Computed values

Q: What does DFT (r2SCAN) give for BaPdSn2Ge [I4mm]?
A: The absorption cross section per unit volume of a small sphere in water from 400 to 700 nm is 14 μm²/μm³ and the absorption cross section per unit volume of a small sphere in water from 700 to 1350 nm is 6.1 μm²/μm³.

Q: What does r2SCAN with HSE06 band edges give for a sulfur interstitial (S(i)) in antifluorite sodium sulphide [Fm-3m] (at the allowed chemical potentials that minimize its formation energy) (remark: further charges may be stable)?
A: The ΔH_f (E_F = E_VBM + E_g/2) is 1.04 eV.

Task: estimate the hybrid DFT (HSE06) result for FrLaS2 [P63/mmc].
Answer: computed energy gap 3.32 eV

Q: What does r2SCAN with HSE06 band edges give for C on N's site in MgMoN2 [P63/mmc]?
A: The (1−/0) CTL above the VBM is 0.03 eV and the (1−/0) CTL below the CBM is 1.22 eV.

Task: estimate the DFT (r2SCAN) result for Rb3Mg2CdF9 [P-3m1].
Answer: energy spacing of the two uppermost valence bands 0.00 eV

Q: What does DFT (r2SCAN) give for ScCrN2 [R-3m] (at 300 kelvin)?
A: The phonon frequency below which 50% of the heat is carried is 150 cm^-1 and the phonon frequency below which 90% of the heat is carried is 319 cm^-1.

Q: What does DFT (r2SCAN) give for ScTi2Sb [Cmcm]?
A: The Sb 5p electron count per atom (filled states) is 4.0 and the barycentre of the filled part of the Sb 5p band referenced to the Fermi energy is -3.43 eV.

Task: estimate the GAM result for PbTe (lead(II) telluride) [P63/mmc] (ε = +1.6% along [11-20], all other strain components zero).
Answer: E_strain 1.168 meV per atom and applied uniaxial stress (σ > 0 for tension) 0.693 GPa

Task: estimate the DFT-PBEsol result for pyrite-type platinum diantimonide [Pa-3] (ε_biax = -0.75% in the (001) plane).
Answer: lowest Γ-point phonon frequency excluding acoustic modes (imaginary reported as negative) 74.13 cm^-1

Q: What does r2SCAN+rVV10 give for BaGa2SnSe6 [C2/c]?
A: The average atomic basin volume of barium from Bader analysis is 27.7 Å3, the average atomic basin volume of gallium from Bader analysis is 14.5 Å3, the average atomic basin volume of tin from Bader analysis is 20.9 Å3 and the average atomic basin volume of selenium from Bader analysis is 34.8 Å3.

Q: What does DFT (r2SCAN) give for ErCoSi2 [Cmcm]?
A: The cell volume per atom is 15.7 Å^3/atom.

Task: estimate the DFT (r2SCAN) result for La4IrSb [P21/m].
Answer: N(E_F) 0.84 per eV per atom